DFT results

LiTlFeBr4 in I-4; r2SCAN+U+rVV10; total magnetic moment per atom: 0.00 Bohr magnetons per atom
Cu<sub>2</sub>O in Pn-3m; dielectric-dependent hybrid r2SCAN; calculated band gap with SOC: 1.76 eV; vs expt.: band gap 2.1 eV (cuprite)